Simulation summary

Ca1 Se3 Sr2 in Immm by r2SCAN+rVV10 -> isochoric molar heat capacity at 50 K 57.0 J/(mol K), isochoric molar heat capacity at 100 K 111.6 J/(mol K), isochoric molar heat capacity at 200 K 138.6 J/(mol K), isochoric molar heat capacity at 298 K 144.6 J/(mol K), isochoric molar heat capacity at 600 K 148.2 J/(mol K), isochoric molar heat capacity at 1000 K 149.4 J/(mol K)
Cu2 Mo1 O12 Sr4 W1 in P4/m by DFT-r2SCAN -> isochoric molar heat capacity at 50 K 84 J/(mol K), isochoric molar heat capacity at 100 K 200 J/(mol K), isochoric molar heat capacity at 200 K 336 J/(mol K), isochoric molar heat capacity at 298 K 402 J/(mol K), isochoric molar heat capacity at 600 K 468 J/(mol K), isochoric molar heat capacity at 1000 K 488 J/(mol K)
Se2 Te1 in C2 by r2SCAN+rVV10 -> isochoric molar heat capacity at 50 K 36.3 J/(mol K), isochoric molar heat capacity at 100 K 58.2 J/(mol K), isochoric molar heat capacity at 200 K 69.9 J/(mol K), isochoric molar heat capacity at 298 K 72.6 J/(mol K), isochoric molar heat capacity at 600 K 74.1 J/(mol K), isochoric molar heat capacity at 1000 K 74.7 J/(mol K)
Co1 Fe7 in P4/mmm by DFT-r2SCAN -> isochoric molar heat capacity at 50 K 22.4 J/(mol K), isochoric molar heat capacity at 100 K 91.2 J/(mol K), isochoric molar heat capacity at 200 K 160.0 J/(mol K), isochoric molar heat capacity at 298 K 180.0 J/(mol K), isochoric molar heat capacity at 600 K 194.4 J/(mol K), isochoric molar heat capacity at 1000 K 197.6 J/(mol K)